DFT results

Within r²SCAN, Zn12Cu5Zr2 (R-3m, No. 166) is found to have a ρλ along the worst axis of 21.9 ×10⁻¹⁶ Ω m². CuMoNb2 (P4/mmm, No. 123) was studied in r²SCAN, where its ρλ along the worst axis equals 9.72 ×10⁻¹⁶ Ω m². ScMg3Zr3 (P63/m) was studied in r²SCAN, where its ρλ along the worst axis equals 32.7 ×10⁻¹⁶ Ω m². Al2ZnAu4Y (R-3m, No. 166) was studied in r²SCAN, where its ρλ along the worst axis equals 18.2 ×10⁻¹⁶ Ω m².